{"compound": "KAgThCl6", "space_group": "P-31c, no. 163", "method": "r2SCAN+rVV10 shifted to the HSE06 gap", "refractive index at long wavelengths": 1.70, "electronic permittivity": 2.88, "refractive index at 589 nm": 1.72, "birefringence at long wavelengths": 0.018, "birefringence at 589 nm": 0.021, "Abbe number": 41}
{"compound": "cubic pyrochlore Y2Ge2O7", "system": "substitutional aluminum on the germanium site (Al(Ge))", "method": "r2SCAN with HSE06 band edges", "remark": "further charges may be stable", "unpaired electrons (charge +1)": 0.00, "unpaired electrons (charge 0)": 1, "unpaired electrons (charge -1)": 0.00}
{"compound": "Ni3Sn4", "space_group": "C2/m, no. 12", "system": "temp. 600 K", "method": "r2SCAN meta-GGA", "frequency below which heat is carried (50%) [cm-1]": 54, "frequency below which heat is carried (90%) [cm-1]": 120}
{"compound": "C10H10Na2O8S2", "space_group": "P2_1/c, no. 14", "system": "hydrogen vacancy (V(H)), crystallographic site 4e, x/a = 0.32, y/b = 0.24, z/c = 0.87", "method": "r2SCAN+rVV10 with HSE06 band edges", "transition level above valence band (0/-1) [eV]": 3.34, "transition level below conduction band (0/-1) [eV]": 0.41}
{"compound": "TaVMo", "space_group": "P4/nmm, no. 129", "method": "r2SCAN meta-GGA", "states at the Fermi level per eV per atom of its element (Ta 5d)": 0.65, "states at the Fermi level per eV per atom of its element (V 3d)": 1.24, "states at the Fermi level per eV per atom of its element (Mo 4d)": 0.78}
{"compound": "rhombohedral B4C", "method": "HSEsol", "static permittivity": 8.2, "measured": "static permittivity 10 (rhombohedral)"}
{"compound": "BaPd3Rh4O12", "space_group": "Im-3, no. 204", "method": "r2SCAN meta-GGA", "calculated band gap [eV]": 0.00}
{"compound": "Fe5Co6Ga", "space_group": "Immm", "method": "r2SCAN meta-GGA", "shear modulus [GPa]": 117, "Young's modulus [GPa]": 295, "Poisson ratio": 0.26, "density [g/cm³]": 8.47, "hydrostatic bulk modulus [GPa]": 203, "universal anisotropy index": 0.50}
{"compound": "Ba3Y", "space_group": "Fm-3m", "method": "AM05", "density of states within about 0.2 eV of the Fermi level [states/eV per atom]": 1.244, "mean Fermi velocity [10⁵ m/s]": 2.763}
{"compound": "ZnSn2O5", "space_group": "Cmcm, no. 63", "method": "r2SCAN meta-GGA", "volume [Å³/atom]": 13.1}
{"compound": "ZrSi electrode on a-ZrO2", "method": "r2SCAN with HSE06 band edges", "remark": "a learned potential made the glass; doubtful", "hole barrier [eV]": 4.17}
{"compound": "La2Ni9In", "space_group": "Cmmm, no. 65", "method": "r2SCAN meta-GGA", "elastic constant (C44) [GPa]": 40.1, "elastic constant (C55) [GPa]": 78.4, "elastic constant (C66) [GPa]": 48.3}